crystal  space group  theory  remark  result
trigonal BiCl₃  P-3  HSE06+D3  -  net magnetic moment 0.00 μB/formula unit
orthorhombic Ba₂HfTe₄  Pbam  r2SCAN+rVV10  -  net magnetic moment per formula unit 0.00 μB
tetragonal BaO₆Ru₂Sr  P4/mmm  PBEsol  -  total magnetic moment 3.65 μB per formula unit
cubic AlCoHfIr  F-43m  LDA  doubtful: the smearing may have much effect on the result; other calculations of this phase find no net moment  total spin moment 0.54 μB per formula unit
rhombohedral Ba₂F₉KNi₂  R3m  r2SCAN+U  -  net magnetic moment 0.00 μB per formula unit
monoclinic S₅Sb₂Te  P2₁/m  r2SCAN+rVV10  -  net moment 0.00 μB/formula unit
tetragonal H₂MgRh  P4/mmm  r2SCAN+rVV10  -  magnetic moment 0.00 μB per formula unit
monoclinic Cd₂Co₂Lu₄Mg  P2/m  r2SCAN  -  magnetic moment 1.50 μB per formula unit